DFT results

orthorhombic AlInN$_{2}$(010) [wurtzite (10-10)] on top of monoclinic AlGa$_{3}$N$_{4}$(010) [wurtzite (11-20)]
functional: r²SCAN+rVV10 with HSE06 band edges
VBM of AlInN$_{2}$ relative to AlGa$_{3}$N$_{4}$: 0.33 eV
CBM of AlInN$_{2}$ relative to AlGa$_{3}$N$_{4}$: -0.89 eV

rhombohedral La$_{2}$GeI$_{2}$(0001) on top of hexagonal ZnS(0001)B [4H polytype], lattice match 2
functional: r²SCAN+rVV10 with HSE06 band edges
VBM of La$_{2}$GeI$_{2}$ relative to ZnS: 2.25 eV
CBM of La$_{2}$GeI$_{2}$ relative to ZnS: -0.552 eV

monoclinic AlGa$_{3}$N$_{4}$(010) [wurtzite (11-20)] on top of orthorhombic MgNb$_{2}$O$_{6}$(100)
functional: r²SCAN+rVV10 with HSE06 band edges
VBM of AlGa$_{3}$N$_{4}$ relative to MgNb$_{2}$O$_{6}$: 1.84 eV
CBM of AlGa$_{3}$N$_{4}$ relative to MgNb$_{2}$O$_{6}$: 0.389 eV

hexagonal BaNiO3(10-10)/TiO2(101) [P42/mnm]
functional: r²SCAN+rVV10 with HSE06 band edges
VBM of BaNiO$_{3}$ relative to TiO$_{2}$: 0.10 eV
CBM of BaNiO$_{3}$ relative to TiO$_{2}$: -0.08 eV

trigonal Si$_{3}$N$_{4}$(10$\bar{1}$0) on top of orthorhombic La$_{3}$TaO$_{7}$(001)
functional: r²SCAN+rVV10 with HSE06 band edges
VBM of Si$_{3}$N$_{4}$ relative to La$_{3}$TaO$_{7}$: 0.958 eV
CBM of Si$_{3}$N$_{4}$ relative to La$_{3}$TaO$_{7}$: 2.17 eV

cubic CoO(100) on top of cubic ScF$_{3}$(100)
functional: r²SCAN+rVV10 with HSE06 band edges
VBM of CoO relative to ScF$_{3}$: 6.29 eV
CBM of CoO relative to ScF$_{3}$: 1.11 eV

orthorhombic K$_{2}$PtS$_{2}$(011) on top of cubic InP(110)
functional: r²SCAN+rVV10 with HSE06 band edges
VBM of K$_{2}$PtS$_{2}$ relative to InP: 0.666 eV
CBM of K$_{2}$PtS$_{2}$ relative to InP: 1.69 eV

rhombohedral MgTiO$_{3}$(0001) on top of hexagonal CdSe(0001)A
functional: r²SCAN+rVV10 with HSE06 band edges
VBM of MgTiO$_{3}$ relative to CdSe: -2.86 eV
CBM of MgTiO$_{3}$ relative to CdSe: 0.949 eV